crystal, space group, theory, result
Ni₄Pt₄Cu, I4/mmm, EAM (force field), unit cell volume (Z = 2) 223.0 Å³
Sc₄InGeC₂, P6̄m2, HSE, unit cell volume 140.6 Å³; number of formula units Z 1
BaPdInSi₂, I4mm, HSE, cell volume (10 atoms) 223.4 Å³; volume per atom 22.34 Å³
Te₃Se, P3m1, r2SCAN+rVV10, unit cell volume 370.6 Å³; number of formula units Z 3